Simulation summary

Task: estimate the r2SCAN+U result for BiCrHfO$_6$ (P4$_2$nm).
Answer: VB1–VB2 splitting in the spin channel of the VBM 0.00 eV

Q: What does r2SCAN+U give for MnGeF$_4$ (Pmn2$_1$)?
A: The VB1–VB2 splitting in the spin channel of the VBM is 0.00 eV.

Q: What does r2SCAN+U give for Ca$_3$MnO$_4$ (C2/m)?
A: The VB1–VB2 splitting in the spin channel of the VBM is 0.01 eV.

Q: What does r2SCAN give for Ba$_3$LaRuIrO$_9$ (P6$_3$mc)?
A: The VB1–VB2 splitting in the spin channel of the VBM is 0.00 eV.